{"compound": "PtZnGe", "space_group": "F4̄3m", "method": "r2SCAN", "remark": "metallic, and in good metals electrons carry most of the heat", "Pugh's ratio B/G": 8.13, "longitudinal speed of sound [km/s]": 3.80, "v_t [km/s]": 1.24, "Debye velocity [km/s]": 1.41, "Θ_D [K]": 162, "minimal lattice thermal conductivity (k_min) [W m-1 K-1]": 0.52}